{"compound": "ZnHCl", "space_group": "P21/c", "method": "r²SCAN + spin-orbit coupling", "valence-band spin splitting Δv [meV]": 0.00, "valence-band spin-splitting constant [eV Å]": 0.00, "SOC-induced conduction-band spin splitting [meV]": 0.00, "spin-splitting coefficient αCB [eV Å]": 0.00}
{"compound": "Rb3KAg2Sb2", "space_group": "Pm", "method": "r²SCAN + spin-orbit coupling", "valence-band spin splitting Δv [meV]": 0.00, "SOC-induced conduction-band spin splitting [meV]": 0.00, "spin-splitting coefficient αCB [eV Å]": 0.07}